Calculated properties

Task: estimate the r2SCAN shifted to the HSE06 gap result for orthorhombic Ca11InP9 (Iba2, orthorhombic).
Answer: refractive index at 589 nm (along a) 3.38, refractive index at 589 nm (along b) 3.47 and refractive index at 589 nm (along c) 3.46

Q: What does r2SCAN shifted to the HSE06 gap give for AuTiS2 (P63/mmc)?
A: The refractive index at 589 nm (across c) is 2.35 and the refractive index at 589 nm (along c) is 3.64.

Q: What does r2SCAN+U shifted to the HSE06 gap give for triclinic Ba2Fe(HP2O7)(P2O7) (P1, triclinic)?
A: The refractive index at 589 nm (at 38° from b) is 1.69, the refractive index at 589 nm (at 35° from c) is 1.72 and the refractive index at 589 nm (at 48° from a) is 1.73.

Task: estimate the r2SCAN+rVV10 shifted to the HSE06 gap result for triclinic C18H32N4O4 (P-1, triclinic).
Answer: refractive index at 589 nm (at 40° from a) 1.51, refractive index at 589 nm (at 54° from a) 1.62 and refractive index at 589 nm (at 31° from c) 1.66

Task: estimate the r2SCAN shifted to the HSE06 gap result for BiTiTaO6 (P-31c).
Answer: refractive index at 589 nm (across c) 2.42 and refractive index at 589 nm (along c) 2.38

Q: What does r2SCAN+rVV10 shifted to the HSE06 gap give for rhombohedral Ra2PI (R-3m, rhombohedral)?
A: The refractive index at 589 nm (across c) is 2.66 and the refractive index at 589 nm (along c) is 2.59.

Task: estimate the r2SCAN+rVV10 shifted to the HSE06 gap result for CsCuRhBr6 (C2).
Answer: refractive index at 589 nm (at 4° from c) 2.01, refractive index at 589 nm (nearly perpendicular to the bc plane) 2.22 and refractive index at 589 nm (along b) 2.36

Q: What does r2SCAN shifted to the HSE06 gap give for rhombohedral Ba2La2MgTi3O12 (R-3m, rhombohedral)?
A: The refractive index at 589 nm (across c) is 2.27 and the refractive index at 589 nm (along c) is 2.29.

Task: estimate the r2SCAN+U shifted to the HSE06 gap result for tapiolite iron(II) tantalate.
Answer: refractive index at 589 nm (across c) 2.30 and refractive index at 589 nm (along c) 2.39
Experimentally, FeTa2O6 (P42/mnm) has a refractive index of 2.27 (tapiolite, single crystal, at 589 nm, in the basal plane) and a refractive index of 2.42 (tapiolite, single crystal, at 671 nm, along c, natural mineral).

Task: estimate the r2SCAN+rVV10 shifted to the HSE06 gap result for monoclinic C7H5N5 (P2_1/m, monoclinic).
Answer: refractive index at 589 nm (along b) 1.51, refractive index at 589 nm (at 39° from a) 1.89 and refractive index at 589 nm (at 45° from c) 2.23

Task: estimate the r2SCAN shifted to the HSE06 gap result for triclinic Li3B7O12 (P-1, triclinic).
Answer: refractive index at 589 nm (at 36° from c) 1.54, refractive index at 589 nm (at 52° from b) 1.57 and refractive index at 589 nm (at 35° from a) 1.59

Task: estimate the r2SCAN shifted to the HSE06 gap result for monoclinic LaIn3S6 (P2_1/m, monoclinic).
Answer: refractive index at 589 nm (at 52° from c) 2.92, refractive index at 589 nm (along b) 2.98 and refractive index at 589 nm (at 29° from a) 3.10

Q: What does r2SCAN shifted to the HSE06 gap give for triclinic Sr5Ti2N6 (P-1, triclinic)?
A: The refractive index at 589 nm (at 54° from c) is 2.50, the refractive index at 589 nm (at 22° from b) is 2.55 and the refractive index at 589 nm (at 19° from a) is 2.58.

Task: estimate the r2SCAN+rVV10 shifted to the HSE06 gap result for triclinic C11H8O3 (P-1, triclinic).
Answer: refractive index at 589 nm (at 15° from b) 1.55, refractive index at 589 nm (at 12° from a) 2.02 and refractive index at 589 nm (at 6° from c) 2.13

Task: estimate the r2SCAN shifted to the HSE06 gap result for orthorhombic CaGa2Se2S2 (Cccm, orthorhombic).
Answer: refractive index at 589 nm (along a) 2.62, refractive index at 589 nm (along b) 2.48 and refractive index at 589 nm (along c) 2.34

Q: What does r2SCAN shifted to the HSE06 gap give for tetragonal CaAgSeF (P4/nmm, tetragonal)?
A: The refractive index at 589 nm (across c) is 2.70 and the refractive index at 589 nm (along c) is 2.55.

Task: estimate the r2SCAN+U+rVV10 shifted to the HSE06 gap result for monoclinic RbFeRuCl6 (C2, monoclinic).
Answer: refractive index at 589 nm (along b) 1.90, refractive index at 589 nm (at 40° from c) 1.90 and refractive index at 589 nm (at 41° from a) 1.92

Task: estimate the r2SCAN+rVV10 shifted to the HSE06 gap result for tetragonal RbK2TeF (P4/mmm, tetragonal).
Answer: refractive index at 589 nm (across c) 1.98 and refractive index at 589 nm (along c) 2.01

Task: estimate the r2SCAN+rVV10 shifted to the HSE06 gap result for monoclinic SrEuBr4 (P2/m, monoclinic).
Answer: refractive index at 589 nm (perpendicular to the bc plane) 1.73, refractive index at 589 nm (along c) 1.77 and refractive index at 589 nm (along b) 1.78

Task: estimate the r2SCAN+rVV10 shifted to the HSE06 gap result for trigonal Nb3SeI3Br4 (P3m1, trigonal).
Answer: refractive index at 589 nm (across c) 3.16 and refractive index at 589 nm (along c) 3.34

Task: estimate the r2SCAN+rVV10 shifted to the HSE06 gap result for orthorhombic SrSn3Te4 (Cmmm, orthorhombic).
Answer: refractive index at 589 nm (along a) 4.99, refractive index at 589 nm (along b) 4.25 and refractive index at 589 nm (along c) 5.22

Q: What does r2SCAN+rVV10 shifted to the HSE06 gap give for tetragonal Cs2RbMg2Br7 (I4/mmm, tetragonal)?
A: The refractive index at 589 nm (across c) is 1.79 and the refractive index at 589 nm (along c) is 1.80.

Task: estimate the r2SCAN+U+rVV10 shifted to the HSE06 gap result for MnBr2 (R-3m).
Answer: refractive index at 589 nm (across c) 2.01 and refractive index at 589 nm (along c) 1.96

Q: What does r2SCAN shifted to the HSE06 gap give for Li2HgGeO4 (I-42m)?
A: The refractive index at 589 nm (across c) is 2.02 and the refractive index at 589 nm (along c) is 1.97.

Task: estimate the r2SCAN+rVV10 shifted to the HSE06 gap result for monoclinic Rb3BiSc2Se6 (C2/m, monoclinic).
Answer: refractive index at 589 nm (perpendicular to the ab plane) 2.52, refractive index at 589 nm (along b) 2.83 and refractive index at 589 nm (along a) 2.84

Task: estimate the r2SCAN shifted to the HSE06 gap result for KTlSeO4 (Cmcm).
Answer: refractive index at 589 nm (along a) 1.79, refractive index at 589 nm (along b) 1.84 and refractive index at 589 nm (along c) 1.82

Task: estimate the r2SCAN+U shifted to the HSE06 gap result for orthorhombic Li2CoGaF8 (Cmmm, orthorhombic).
Answer: refractive index at 589 nm (along a) 1.61, refractive index at 589 nm (along b) 1.47 and refractive index at 589 nm (along c) 1.52

Task: estimate the r2SCAN+U shifted to the HSE06 gap result for monoclinic CoSeO3·2H2O (P2_1/c, monoclinic).
Answer: refractive index at 589 nm (at 24° from c) 1.72, refractive index at 589 nm (along b) 1.76 and refractive index at 589 nm (at 12° from a) 1.81
Experiment gives it a refractive index of 1.728 (cobaltomenite, at 589 nm, single value for biaxial crystal).

Q: What does r2SCAN+rVV10 shifted to the HSE06 gap give for triclinic Rb3InP2 (P-1, triclinic)?
A: The refractive index at 589 nm (at 11° from c) is 2.54, the refractive index at 589 nm (at 14° from b) is 2.72 and the refractive index at 589 nm (at 37° from a) is 3.06.

Task: estimate the r2SCAN+rVV10 shifted to the HSE06 gap result for TlPb2LaS4 (P2/m).
Answer: refractive index at 589 nm (nearly perpendicular to the bc plane) 3.49, refractive index at 589 nm (along b) 3.52 and refractive index at 589 nm (at 7° from c) 3.60

Q: What does r2SCAN+U shifted to the HSE06 gap give for Nd3FeO6 (Cmc21)?
A: The refractive index at 589 nm (along a) is 2.02, the refractive index at 589 nm (along b) is 2.02 and the refractive index at 589 nm (along c) is 2.05.

Q: What does r2SCAN+rVV10 shifted to the HSE06 gap give for C12H9AuCl3N3 (P-1)?
A: The refractive index at 589 nm (at 47° from a) is 1.83, the refractive index at 589 nm (at 23° from b) is 2.08 and the refractive index at 589 nm (another way at 47° from a) is 2.18.